Calculated properties

Within r2SCAN+U, Li2Co2S3O12 (space group C2) is found to have a total magnetic moment of 0.00 μB/formula unit. Within r²SCAN, the magnesium gallium nitride Mg4Ga2N (space group I4_1/amd) is found to have a magnetic moment of 0.00 μB/formula unit. Within r²SCAN, intermetallic Li2AgBi (space group F-43m) is found to have a magnetic moment per formula unit of 0.00 μB. intermetallic Os2TaGa (space group Fm-3m) was studied in r²SCAN, where its total magnetic moment equals 0.00 μB per formula unit. Within GGA-PBE, Eu2TeCl2 (space group P-3m1) is found to have a total magnetic moment of 14.0 μB/formula unit. Within r2SCAN+U, SnFe6Rb6Si17O48 (space group P1) is found to have a magnetic moment of 0.00 μB/formula unit. the gadolinium beryllium boride GdBe4B (space group P6/mmm) was studied in r²SCAN, where its magnetic moment equals 0.00 μB per formula unit. CaCrMoO6 (space group Cm) was studied in HSE (remark: another spin order may be lower), where its net magnetic moment equals 2.00 μB/formula unit. Within HSE, the lithium iron fluoride Li2Fe3F8 (space group C2/m) (remark: the magnetic order is undecided) is found to have a magnetic moment per formula unit of 12.00 μB. the barium gallium nitride Ba3Ga3N5 (space group C2/c) was studied in r2SCAN+rVV10, where its total spin moment per formula unit equals 0.00 μB. KGdC2O6 (space group Pmc2_1) was studied in r²SCAN (remark: the magnetic order is undecided), where its magnetic moment equals 7.0 μB/formula unit. Within r²SCAN, the barium silver antimonide BaAg2Sb2 (space group I4/mmm) is found to have a total spin moment per formula unit of 0.00 μB. the thorium vanadium boride ThVB4 (space group Cmmm) was studied in r²SCAN, where its net magnetisation per formula unit equals 0.00 μ_B. Within r2SCAN+U, the strontium vanadium oxide SrV3O8 (space group C2/m) (remark: the magnetic order is undecided) is found to have a total magnetic moment per formula unit of 1.00 μB. Within rev-vdW-DF2, MoLa4SeS2Te8 (space group Cm) (remark: another spin order may be lower) is found to have a total magnetic moment per formula unit of 1.06 μB. Within r²SCAN, ScSiH (space group Cmcm) is found to have a net moment per formula unit of 0.00 μB.